At the r2SCAN level, La3Pd3In2Sn (#38) shows a real part of the dielectric function at 633 nm of 1.7 and an absorptive part ε2 of the complex permittivity for 633 nm light of 19.

According to r2SCAN, SrPd2Sn (#62) has a real part of the dielectric function at 633 nm of 1.6 and an absorptive part ε2 of the complex permittivity for 633 nm light of 18.

According to r2SCAN, Ba2PdGa5 (#63) has a real part of the dielectric function at 633 nm of -1.0 and an absorptive part ε2 of the complex permittivity for 633 nm light of 20.

According to r2SCAN, Cu3Zn (#194) has a real part of the dielectric function at 633 nm of -18 and an absorptive part ε2 of the complex permittivity for 633 nm light of 8.2.

At the r2SCAN level, La3Pd8Zn3 (C2/m) shows a real part of the dielectric function at 633 nm of -0.22 and an absorptive part ε2 of the complex permittivity for 633 nm light of 17.

According to r2SCAN, HfNb3V8 (#156) has a real part of the dielectric function at 633 nm of -0.11 and an absorptive part ε2 of the complex permittivity for 633 nm light of 38.

At the r2SCAN level, LaCo4Ge6 (#121) shows a real part of the dielectric function at 633 nm of 17 and an absorptive part ε2 of the complex permittivity for 633 nm light of 26.

At the r2SCAN level, η2-CuAl (C2/m) shows a real part of the dielectric function at 633 nm of 3.1 and an absorptive part ε2 of the complex permittivity for 633 nm light of 19.

At the r2SCAN level, SmCuSn (#194) shows a real part of the dielectric function at 633 nm of -3.5 and an absorptive part ε2 of the complex permittivity for 633 nm light of 12.

At the r2SCAN level, Ca2Zn3Al6 (#189) shows a real part of the dielectric function at 633 nm of 14 and an absorptive part ε2 of the complex permittivity for 633 nm light of 38.

At the r2SCAN level, Pu2TcAu (P4/mmm) shows a real part of the dielectric function at 633 nm of -0.96 and an absorptive part ε2 of the complex permittivity for 633 nm light of 27.

According to r2SCAN+rVV10, Sb2Se (Cmm2) has a real part of the dielectric function at 633 nm of -3.4 and an absorptive part ε2 of the complex permittivity for 633 nm light of 26.

At the r2SCAN level, GaW4S8 (#216) shows a real part of the dielectric function at 633 nm of 13 and an absorptive part ε2 of the complex permittivity for 633 nm light of 1.9.

According to r2SCAN, CaAgSn3 (#65) has a real part of the dielectric function at 633 nm of -6.1 and an absorptive part ε2 of the complex permittivity for 633 nm light of 20.

According to r2SCAN, BaSr3Mg4 (#123) has a real part of the dielectric function at 633 nm of -3.5 and an absorptive part ε2 of the complex permittivity for 633 nm light of 13.

According to r2SCAN, Ti3WN4 (#221) has a real part of the dielectric function at 633 nm of -17 and an absorptive part ε2 of the complex permittivity for 633 nm light of 4.1.

At the r2SCAN level, Hf4RhIn (#123) shows a real part of the dielectric function at 633 nm of 5.7 and an absorptive part ε2 of the complex permittivity for 633 nm light of 28.

At the r2SCAN level, Mg5Rh2AgBi2 (#127) shows a real part of the dielectric function at 633 nm of -11 and an absorptive part ε2 of the complex permittivity for 633 nm light of 19.

According to r2SCAN, TaIr3Ga2 (#123) has a real part of the dielectric function at 633 nm of 8.0 and an absorptive part ε2 of the complex permittivity for 633 nm light of 22.

At the r2SCAN level, Y5PdZn4 (#123) shows a real part of the dielectric function at 633 nm of -0.65 and an absorptive part ε2 of the complex permittivity for 633 nm light of 14.

According to r2SCAN, CaCoRuSi2 (I-4m2) has a real part of the dielectric function at 633 nm of 0.72 and an absorptive part ε2 of the complex permittivity for 633 nm light of 15.

At the r2SCAN level, Y4Ni3Sn (Pmm2) shows a real part of the dielectric function at 633 nm of -3.5 and an absorptive part ε2 of the complex permittivity for 633 nm light of 18.

According to r2SCAN, Nb2RhAu (P4/mmm) has a real part of the dielectric function at 633 nm of -8.0 and an absorptive part ε2 of the complex permittivity for 633 nm light of 28.

According to r2SCAN, Mg8Cu2Ag (#12) has a real part of the dielectric function at 633 nm of -29 and an absorptive part ε2 of the complex permittivity for 633 nm light of 22.